Computed values

## Ca2GaSb(BO3)4(221) surface (P-1), on: cation
r2SCAN results
adsorption energy of NH3 on a metal or metalloid ion: -1.83 eV